DFT results

* cobalt gallium aluminum boride (Co5GaAl2B2) (space group P4/mbm): DFT (r2SCAN) magnitude of the Al quadrupole coupling constant 3.64 MHz, highest Al NQR frequency 1.03 MHz, principal component of the electric field gradient at the boron site -0.55 ×10²¹ V/m², EFG asymmetry parameter η at the B site 0.61, magnitude of the B quadrupole coupling constant 0.536 MHz, highest B NQR frequency 0.284 MHz
* (H3O)NO3 (hydronium nitrate) (space group Pna21): r2SCAN+rVV10 first-order pressure coefficient of the electronic gap -10.0 meV/GPa, computed band gap volume deformation potential 0.17 eV, computed dE_g^dir/d ln V 0.04 eV, bulk modulus (K) 16.8 GPa
* magnesium palladium phosphide (MgPdP) (space group P21/m): DFT (r2SCAN) spectral position of the reflectivity minimum 600 nm, reflectance at the dip minimum 27 %
* cobalt platinum nitride (Co3PtN) (space group Pm-3m), +1% equibiaxial strain in (001): DFT (PBEsol) minimum optical phonon frequency ω_min at the Γ point (imaginary modes negative) 106.1 cm-1